{"formula": "TcNd₆O₁₂", "sg": "R3̄", "xc": "r²SCAN", "valence-band effective DOS at 300 K [per cm³]": 1.1e+21, "E(VB) − E(VB−1) in the spin channel of the valence-band maximum [eV]": 0.97, "energy distance to the opposite-spin VBM [eV]": 1.03}